DFT results

Si1−xGex (x = 0.71875)/Si0.71875Ge0.1875Sn0.09375 interface grown on Si(110)
functional: HSE06 with spin–orbit coupling
ΔE_c (Si0.71875Ge0.1875Sn0.09375 relative to Si0.28125Ge0.71875): -0.274 eV
ΔE_v (Si0.28125Ge0.71875 relative to Si0.71875Ge0.1875Sn0.09375): 0.172 eV
calculated energy gap of Si0.28125Ge0.71875: 0.469 eV
calculated energy gap of Si0.71875Ge0.1875Sn0.09375: 0.366 eV

InxAl1−xN (x = 0.3125)/AlxGa1−xN (x = 0.9375) interface grown on GaN(0001)
functional: HSE06 with spin–orbit coupling
ΔE_c (Al0.9375Ga0.0625N relative to In0.3125Al0.6875N): 1.495 eV
calculated energy gap of In0.3125Al0.6875N: 2.908 eV
calculated energy gap of Al0.9375Ga0.0625N: 4.930 eV

AlxGa1−xN (x = 0.9375)/InxAl1−xN (x = 0.1875) interface grown on GaN(0001)
functional: HSE06 with spin–orbit coupling
ΔE_c (In0.1875Al0.8125N relative to Al0.9375Ga0.0625N): -0.965 eV
calculated energy gap of Al0.9375Ga0.0625N: 4.930 eV
calculated energy gap of In0.1875Al0.8125N: 3.668 eV

AlP1−xSbx (x = 0.9375)/InAs interface grown on GaSb(001)
functional: HSE06 with spin–orbit coupling
ΔE_c (InAs relative to AlP0.0625Sb0.9375): -1.38 eV
ΔE_v (AlP0.0625Sb0.9375 relative to InAs): 0.158 eV
calculated energy gap of AlP0.0625Sb0.9375: 1.49 eV
calculated energy gap of InAs: 0.263 eV